When nitrogen incorporated on the arsenic sublattice in ordered TiRhSb$_{0.5}$As$_{0.5}$ [Pm] (at (0.25, 0, 0.24), Wyckoff 1a) is calculated with r2SCAN with HSE06 band edges, the photoluminescence linewidth at 300 K for recombination of a valence-band hole with the defect in charge state -2 is 0.22 eV.
When Ba2Zn2Al [C2/m] is calculated with r2SCAN meta-GGA, the R at λ = 450 nm is 49 %, the R at λ = 550 nm is 48 %, the R at λ = 633 nm is 52 % and the R at λ = 650 nm is 53 %.
We ran r2SCAN meta-GGA on Li4TaNb3O12 [R3] and found that its calculated density is 5.34 g/cc, its energy above the lowest-energy combination of other phases is 1 meV atom⁻¹ and its atomization energy per atom is 6.22 eV atom⁻¹.
We ran r2SCAN meta-GGA on SrTm2O4 [Pnma] and found that its dimensionless Fröhlich coupling strength for electrons is 2.57, its polaron binding energy for electrons is 173 meV, its polaronic electron mass is 1.2 m0, its Fröhlich polaron coupling constant for holes is 4.52, its E$_{b}$ (hole polaron) is 314 meV and its average LO phonon energy is 65 meV.
When K$_{4}$Ta$_{2}$Se$_{9}$ [P2/c] is calculated with r2SCAN meta-GGA, the volume is 34.8 Å³/atom.
When Sc4BiS2 [Cmcm] is calculated with r2SCAN meta-GGA, the mean atoms-in-molecules (AIM) basin volume for Sc is 13.5 Å³, the mean atoms-in-molecules (AIM) basin volume for Bi is 40.4 Å³ and the mean atoms-in-molecules (AIM) basin volume for S is 25.8 Å³.
When Tl2ThI2Br4 [C2/m, No. 12] is calculated with r2SCAN shifted to the HSE06 gap + SOC, the photon energy at which the direct absorption coefficient reaches 1 μm⁻¹ is 4.04 eV, the calculated onset–gap separation (E$_{onset}$ − E$_{gap}$) is 0.12 eV, the photon energy at which the direct absorption coefficient reaches 10 μm⁻¹ is 4.21 eV, the coefficient of direct absorption for 589 nm light is 0.00 per μm and the ideal PCE at 0.5 μm absorber thickness (direct transitions only) is 0.0 %.
When ZnInON [Pmc21] is calculated with r2SCAN meta-GGA (remark: without LO-TO splitting), the highest optical phonon frequency at Γ is 610 1/cm.
When a vacancy on the yttrium sublattice in YPS [Pnma] (4c site (0.01, 0.25, 0.15), most favorable growth conditions for this defect) is calculated with r2SCAN with HSE06 band edges (remark: further charges may be stable), the energy of formation for net charge -1 with the electron chemical potential at the VBM is 3.34 eV and the energy of formation for net charge -3 with the electron chemical potential at the VBM is 4.93 eV.
When CrTi4Se8 [C2/m] is calculated with r2SCAN meta-GGA, the stiffness coefficient c$_{11}$ is 66.6 GPa, the stiffness coefficient c$_{12}$ is 24.6 GPa, the stiffness coefficient c$_{13}$ is 22.6 GPa, the stiffness coefficient c$_{22}$ is 125 GPa, the stiffness coefficient c$_{23}$ is 29.7 GPa and the stiffness coefficient c$_{33}$ is 127 GPa.
When CuZrF6 [P-3] is calculated with DFT (PBEsol), the volume is 15.0 Å³/atom.
We ran r2SCAN+rVV10 with HSE06 band edges on the SrTa$_{4}$O$_{11}$(11$\bar{2}$0) [P6$_{3}$22]/GaAs(110) [F$\bar{4}$3m] interface and found that its hole barrier from SrTa$_{4}$O$_{11}$ into GaAs is -3.67 eV and its electron barrier from GaAs into SrTa$_{4}$O$_{11}$ is -0.0611 eV.
We ran DFT (PBEsol) on LiScAuIn [F$\bar{4}$3m] (remark: doubtful: the gap is so narrow that the bands may be inverted) and found that its electron effective mass m* is 0.71 m0.
We ran r2SCAN meta-GGA on LiTlCrO$_{4}$ [P6$_{3}$] and found that its B/G is 2.49, its v$_{l}$ is 3.18 km s⁻¹, its transverse elastic wave velocity v$_{t}$ is 1.63 km s⁻¹, its Debye velocity is 1.82 km s⁻¹, its Debye temp. is 215 K and its amorphous limit of the lattice thermal conductivity is 0.56 W m⁻¹ K⁻¹.
When TiMoPtNi [Pmmm] is calculated with HSEsol, the volume is 13.6 Å³/atom.
When silicon incorporated on the gallium sublattice in CdGa$_{4}$As$_{4}$Se [R3m] (at (0, 0, 0.4), Wyckoff 3a) is calculated with HSE06 hybrid DFT, the (+/0) thermodynamic transition level above the valence band edge is 1.11 eV and the (+/0) thermodynamic transition level below the conduction band edge is 0.00 eV.
We ran r2SCAN meta-GGA on a neutral vacancy on the oxygen sublattice (site 1 of 2) in CdO [P6$_{3}$mc] (32 atoms per supercell) and found that its average outward breathing displacement of the defect's nearest neighbours is -0.199 angstrom and its largest displacement of a host atom is 0.319 angstrom.
When copper incorporated on the zinc sublattice in TiAu$_{3}$Zn$_{2}$ [P4/mmm] (site fraction 1/8) is calculated with TASK, the DOS near E$_{F}$ (about ±0.4 eV) is 0.387 states/eV per atom, the near-E$_{F}$ spin polarization is 17.66 %, the net spin magnetisation per cell is 5.428 μ_B and the largest on-site spin moment is 1.065 μ_B.
We ran r2SCAN+rVV10 with HSE06 band edges on fluorine incorporated on the oxygen sublattice in beta-V$_{2}$O$_{5}$ (defect on 2e at 0.68, 0.25, 0.0, at the chemical potentials of the phases the host would decompose to) (remark: further charges may be stable) and found that its defect formation energy E^f for a mid-gap Fermi level is -0.49 eV.
When positive charge carriers (holes) in C$_{2}$H$_{6}$KN$_{4}$O$_{4}$P [Fdd2] is calculated with r2SCAN + SOC (remark: The holes are so heavy that they may hop rather than move in bands, which the calculation assumes), the thermoelectric power at 900 K and a carrier density of 1e+18 cm⁻³ is 831 uV/K, the thermoelectric power at 900 K and a carrier density of 1e+19 cm⁻³ is 632 uV/K, the thermoelectric power at 900 K and a carrier density of 1e+20 cm⁻³ is 434 uV/K and the thermoelectric power at 900 K and a carrier density of 1e+21 cm⁻³ is 233 uV/K.
We ran DFT (PBEsol) on Si substituting for B in Li2AlBS4 [I-4] (1 in 8) and found that its substitution energy is 1.27 eV.
When W$_{2}$Ta$_{2}$C$_{3}$ [C2/m] is calculated with r2SCAN+rVV10, the DOS near E$_{F}$ (about ±0.2 eV) is 0.301 states/eV per atom.
When YSnF7 [P21] is calculated with r2SCAN meta-GGA, the calculated direct band gap is 6.06 eV and the calculated fundamental gap including spin–orbit effects is 6.06 eV.
We ran r2SCAN meta-GGA on Y$_{8}$CAs$_{3}$S$_{3}$ [R$\bar{3}$m] and found that its unscreened Drude ħω_p is 3.16 eV, its minimum principal-axis bare plasma energy ħω_p,min is 2.96 eV, its ħω of the lowest plasmon is 16.53 eV, its percentage of solar radiation absorbed by an opaque slab is 62 %, its T$_{vis}$ of a 10 nm film is 61 % and its hyperbolic spectral bandwidth Δ(ħω) is 0.00 eV.